First-principles data

We ran HSE06 on BaNp(PO₄)₂ in C2/c, #15 and found that its electronic permittivity is 3.23, its refractive index is 1.80, its birefringence is 0.124, its reflectance below the gap is 0.081 and its electronic polarisability is 16.1 Å³ per formula unit.
When C₇H₁₄ClN₁₀O₆Sm in P-1, #2 is calculated with r2SCAN+rVV10, the electron mass (at 9° from [1−10]) is 8.8 m_e, the electron mass (at 7° from [101]) is 22 m_e and the electron mass (at 15° from [11−1]) is 40 m_e.
When cadmium gallate in P-42m, #111 is calculated with rSCAN, the volume is 14.1 Å³ per atom.
We ran r2SCAN+U on Mn₃Cr₃V₂O₁₆ in P1, #1 and found that its hole mass (at 12° from the normal to the ac plane) is 5.1 m_e, its hole mass (at 12° from a) is 8.3 m_e and its hole mass (at 4° from c) is 20 m_e.
When Zr3Co2Cu3 in P-62m (-2.25% uniaxial strain along [0001], other dimensions held) is calculated with MS-PBEl, the calculated band gap is 0.00 eV.
We ran r2SCAN+U on Cu₃Mo₂O₈(OH)₂ in P-1, #2 and found that its calculated band gap is 2.20 eV.
We ran r2SCAN with HSE06's shift on amorphous Se₀.₇₈Si₀.₁₅As₀.₀₇ (remark: a learned potential made the glass) and found that its refractive index at 1550 nm is 2.364.
We ran r2SCAN+rVV10 on the 1L-WS₂/titanium diselenide interface and found that its unrelaxed work of separation is 0.278 J/m², its spacing is 3.397 Å, its work function of the contact is 5.522 eV and its change of vacuum level on adding the sheet is -0.103 eV.
We ran HSE06 on Na₅Ce₃Te₈ in R-3m, #166 and found that its sizes of the largest moments within atomic spheres (Ce) is 1.00 μB and its sizes of the largest moments within atomic spheres (Te) is 0.22 μB.
We ran HSE06 on V₂SiTe₄ in P2₁/c, #14 and found that its calculated least direct gap is 1.26 eV and its calculated band gap with spin-orbit coupling is 1.18 eV.
When ZrTaMo₂ in Imm2, #44 is calculated with r2SCAN, the states at Fermi level with spin-orbit coupling is 0.78 per eV per atom.
When TcOsB₄ in P-6m2, #187 is calculated with PBEsol+DMFT at 600 K with a fixed double counting, the magnetic ions' share of the states at the poorer edge of the gap by DMFT, taken as 0 if there is no gap or a wide band sets it is 0.00 %.
We ran r2SCAN on In₄PAsSb₂ in Pmm2, #25 (pressure: 6 GPa) and found that its longest distance from In to its first shell of neighbours is 2.719 Å and its change in volume is -8.864 %.
When Cu₁₂Au₃Ga in P4/mmm, #123 is calculated with r2SCAN, the states at the Fermi level is 0.29 per eV per atom.
When LuInN₂ in I4₁/amd, #141 is calculated with r2SCAN, the mean electron effective mass is 0.16 electron masses.
We ran r2SCAN with HSE06 band edges on a-ZrO₂ with a largely disordered MgZn metal gate, interfacial oxygen 2 nm⁻² (remark: a learned potential made the glass; doubtful) and found that its hole barrier is 4.311 eV.
When MgCdSn2P4 in I-4 is calculated with r2SCAN+rVV10, the calculated band gap is 1.35 eV.
When selenium on the cadmium site in CdBeSe₂ in Pna2₁, #33 (at the defect's most favorable μ limit) is calculated with r2SCAN with HSE06 band edges, the formation energy with Fermi level at valence band top (charge +2) is 0.73 eV, the formation energy with Fermi level at valence band top (charge +1) is 0.88 eV, the formation energy with Fermi level at valence band top (charge 0) is 1.49 eV, the formation energy with Fermi level at valence band top (charge -1) is 3.28 eV and the formation energy with Fermi level at valence band top (charge -2) is 5.12 eV.
When C₁₂H₂₂ClNO₄ in P2₁, #4 is calculated with r2SCAN+rVV10, the electrons per atom (filled shells, N 2p) is 3.4, the band centre from the valence band top (filled shells, N 2p) is -7.03 eV, the electrons per atom (filled shells, Cl 3p) is 5.7 and the band centre from the valence band top (filled shells, Cl 3p) is -0.89 eV.
When HgCdSe₂ in Cm, #8 is calculated with HSE06 + spin-orbit coupling, the undoped Seebeck coefficient (third, 300 K) is -759 μV/K, the undoped Seebeck coefficient (third, 600 K) is -366 μV/K and the undoped Seebeck coefficient (third, 900 K) is -238 μV/K.
When lithium tungsten oxide in R-3, #148 is calculated with r2SCAN+D3, the formation energy is -2.42 eV per atom. Experimentally, it has a formation enthalpy of -1603.7 kJ/mol (hexagonal, 298 K).
When SrGeS₂ in Pmc2₁, #26 is calculated with r2SCAN, the vibrational free energy (50 K) is 31 meV/atom, the vibrational free energy (100 K) is 27 meV/atom, the vibrational free energy (298 K) is -23 meV/atom, the vibrational free energy (600 K) is -158 meV/atom and the vibrational free energy (1000 K) is -397 meV/atom.
When Rb₂CuPo₂ in Ibam, #72 (ε_biax = +1.5% in the (001) plane) is calculated with LDA, the calculated band gap is 0.00 eV.
When Ga₃Al₃P₄N₂ in P3m1, #156 (ε_biax = -1.2% in the (11-20) plane) is calculated with r2SCAN, the volume is 16.6 Å³ per atom.
We ran r2SCAN on ScMgPdIn in F-43m, #216 and found that its electrons per atom (filled shells, Sc 3d) is 1.9, its band centre from the Fermi level (filled shells, Sc 3d) is -1.81 eV, its electrons per atom (filled shells, Pd 4d) is 9.4, its band centre from the Fermi level (filled shells, Pd 4d) is -3.06 eV, its electrons per atom (filled shells, In 5s) is 1.4 and its band centre from the Fermi level (filled shells, In 5s) is -6.00 eV.
When AgCuAuI₂Br₂ in Aem2, #39 is calculated with PET-OMat-S (machine-learned potential), the shear modulus (Hill average) is 4.52 GPa, the Young's modulus (Hill average) is 12.27 GPa, the highest zone-centre vibration of the computed cell is 168.0 cm⁻¹, the energy relative to the C2 order is 1.683 meV/atom, the Poisson's ratio (Hill average) is 0.359 and the longitudinal speed of sound in a polycrystal is 1.890 km/s.
We ran PBEsol on FeCo₄Pd in P6/mmm, #191 and found that its density is 9.629 g/cm³, its mean distance to the nearest neighbour is 2.366 Å, its lattice constant a is 3.973 Å, its lattice constant c is 5.022 Å and its mean distance from the Pd site to its 14 nearest neighbours is 2.630 Å.
We ran r2SCAN+rVV10 on PaOI in C2/m, #12 and found that its magnetisation is 0.16 T and its spin polarisation at Fermi level is 100 %.
When Cs₂CaIBr₃ in Immm, #71 is calculated with r2SCAN+rVV10, the formation energy is -2.06 eV per atom.
When SrGe₂O₅ in C2/c, #15 is calculated with HSE06, the calculated least direct gap is 4.40 eV and the calculated band gap with spin-orbit coupling is 4.35 eV.
When valence-band holes in BaAl₄Sb₂O₁₂ in I4/m, #87 is calculated with HSE06 + spin-orbit coupling, the Seebeck coefficient at 900 K (doping 1e+18 per cm³) is 716 μV/K, the Seebeck coefficient at 900 K (doping 1e+19 per cm³) is 518 μV/K, the Seebeck coefficient at 900 K (doping 1e+20 per cm³) is 321 μV/K and the Seebeck coefficient at 900 K (doping 1e+21 per cm³) is 134 μV/K.
We ran r2SCAN on EuRh₆Si₄ in P-6m2, #187 and found that its mean interband ε2 from 800 to 2500 nm is 33.